[r2SCAN] TiMoSi4 (F222): conventional cell volume (Z = 4) = 327.7 Å³, volume per atom = 13.65 Å³
[HSE06] FeCo2PtNi4 (Pmmm): conventional cell volume = 97.17 Å³, number of atoms in the cell = 8
[PET-OMat-S (machine-learned potential)] Co3NiCu (Imm2): conventional cell volume = 110.2 Å³, number of formula units Z = 2, volume per atom = 11.02 Å³
[r2SCAN+U] In2CrF6 (P-1): conventional cell volume (9 atoms) = 137.2 Å³, volume per atom = 15.25 Å³
[vdW-DF2] Sc4HfAg (P4/mmm): conventional cell volume = 141.2 Å³, number of formula units Z = 1, volume per atom = 23.54 Å³
[r2SCAN+D3(BJ)] AgAlSSe (Pm): conventional cell volume = 176.7 Å³, number of formula units Z = 2
[TM] Al4N2PAs (Pmm2): conventional cell volume (Z = 1) = 120.1 Å³
[r2SCAN+D3(BJ)] Ga8Se5S3 (P3m1): conventional cell volume (16 atoms) = 374.8 Å³